With PBEsol, we obtain for BaMn$_{2}$BiAs (I4mm) (remark: not the ground state) a volume of the unit cell of 221.6 Å³, a number of formula units Z of 2 and a volume per atom of 22.16 Å³.
With r2SCAN+U+rVV10, we obtain for KCu$_{2}$OsBr$_{8}$ (P-1) a volume of the unit cell (12 atoms) of 348.5 Å³ and a volume per atom of 29.04 Å³.
With r2SCAN+SOC, we obtain for ZrAu2 (I4/mmm) a volume of the unit cell of 111.8 Å³ and a number of formula units Z of 2.
Calculations on InBiO$_{4}$ (Cmcm) with LDA yield a volume of the unit cell of 353.2 Å³, a number of atoms in the cell of 24 and a volume per atom of 14.71 Å³.
With r2SCAN, we obtain for NaCuAl2Se4 (I-4) a volume of the unit cell of 382.7 Å³ and a number of atoms in the cell of 16.
Calculations on Li$_{5}$Cr$_{2}$H$_{13}$ (C2/m) with PBEsol yield a volume of the unit cell (40 atoms) of 295.6 Å³ and a volume per atom of 7.390 Å³.
With r2SCAN, we obtain for Sc$_{4}$Ti$_{3}$SnO$_{14}$ (R-3m) a volume of the unit cell (hexagonal axes, Z = 3) of 723.4 Å³ and a volume per atom of 10.96 Å³.
Calculations on ThCl4 (I41/a) with PET-OMat-S (machine-learned potential) yield a volume of the unit cell of 564.9 Å³ and a number of atoms in the cell of 20.